| Crystal | Symmetry | Method | Result |
|---|---|---|---|
| Nb3 S6 Sn1 | #193 | DFT-r2SCAN | square root of the per-axis mean-square displacement (MSD) of Sn at 298 K 0.116 angstrom; square root of the per-axis mean-square displacement (MSD) of Nb at 298 K 0.067 angstrom; square root of the per-axis mean-square displacement (MSD) of S at 298 K 0.077 angstrom |
| CsCl-type YbAg | - | DFT-r2SCAN | square root of the per-axis mean-square displacement (MSD) of Yb at 298 K 0.107 angstrom; square root of the per-axis mean-square displacement (MSD) of Ag at 298 K 0.134 angstrom |
| L12 TiAl₃ | - | DFT-r2SCAN | square root of the per-axis mean-square displacement (MSD) of Ti at 298 K 0.067 angstrom; square root of the per-axis mean-square displacement (MSD) of Al at 298 K 0.073 angstrom |
| As1 Au1 Si1 | #5 | DFT-r2SCAN | square root of the per-axis mean-square displacement (MSD) of Au at 298 K 0.081 angstrom; square root of the per-axis mean-square displacement (MSD) of Si at 298 K 0.082 angstrom; square root of the per-axis mean-square displacement (MSD) of As at 298 K 0.081 angstrom |
| Ba4SiAs4 | P-43n | r²SCAN+rVV10 | square root of the per-axis mean-square displacement (MSD) of Ba at 298 K 0.111 angstrom; square root of the per-axis mean-square displacement (MSD) of Si at 298 K 0.094 angstrom; square root of the per-axis mean-square displacement (MSD) of As at 298 K 0.108 angstrom |
| H1 In1 O2 | #31 | DFT-r2SCAN | square root of the per-axis mean-square displacement (MSD) of In at 298 K 0.067 angstrom; square root of the per-axis mean-square displacement (MSD) of O at 298 K 0.077 angstrom; square root of the per-axis mean-square displacement (MSD) of H at 298 K 0.128 angstrom |
| Ru3 W1 | #194 | DFT-r2SCAN | square root of the per-axis mean-square displacement (MSD) of W at 298 K 0.058 angstrom; square root of the per-axis mean-square displacement (MSD) of Ru at 298 K 0.053 angstrom |
| ordered Mg₀.₅Hg₀.₅O | #15 | DFT-r2SCAN | square root of the per-axis mean-square displacement (MSD) of Mg at 298 K 0.081 angstrom; square root of the per-axis mean-square displacement (MSD) of Hg at 298 K 0.082 angstrom; square root of the per-axis mean-square displacement (MSD) of O at 298 K 0.085 angstrom |
| SrNi(SeO4)2 | R-3 | r²SCAN+U | square root of the per-axis mean-square displacement (MSD) of Sr at 298 K 0.124 angstrom; square root of the per-axis mean-square displacement (MSD) of Ni at 298 K 0.082 angstrom; square root of the per-axis mean-square displacement (MSD) of Se at 298 K 0.078 angstrom; square root of the per-axis mean-square displacement (MSD) of O at 298 K 0.106 angstrom |
| Bi1 O4 Ru1 | #15 | DFT-r2SCAN | square root of the per-axis mean-square displacement (MSD) of Bi at 298 K 0.086 angstrom; square root of the per-axis mean-square displacement (MSD) of Ru at 298 K 0.058 angstrom; square root of the per-axis mean-square displacement (MSD) of O at 298 K 0.085 angstrom |
| Al1 In1 Mg1 Se4 | #82 | r²SCAN+rVV10 | square root of the per-axis mean-square displacement (MSD) of Mg at 298 K 0.125 angstrom; square root of the per-axis mean-square displacement (MSD) of In at 298 K 0.115 angstrom; square root of the per-axis mean-square displacement (MSD) of Al at 298 K 0.114 angstrom; square root of the per-axis mean-square displacement (MSD) of Se at 298 K 0.117 angstrom |
| DyCuCd | P-62m | DFT-r2SCAN | square root of the per-axis mean-square displacement (MSD) of Dy at 298 K 0.095 angstrom; square root of the per-axis mean-square displacement (MSD) of Cu at 298 K 0.103 angstrom; square root of the per-axis mean-square displacement (MSD) of Cd at 298 K 0.098 angstrom |
| Cr1 Mg2 N3 | #36 | DFT-r2SCAN | square root of the per-axis mean-square displacement (MSD) of Mg at 298 K 0.082 angstrom; square root of the per-axis mean-square displacement (MSD) of Cr at 298 K 0.059 angstrom; square root of the per-axis mean-square displacement (MSD) of N at 298 K 0.076 angstrom |
| Cu1 Mo1 O4 | #2 | DFT-r2SCAN | square root of the per-axis mean-square displacement (MSD) of Cu at 298 K 0.086 angstrom; square root of the per-axis mean-square displacement (MSD) of Mo at 298 K 0.076 angstrom; square root of the per-axis mean-square displacement (MSD) of O at 298 K 0.099 angstrom |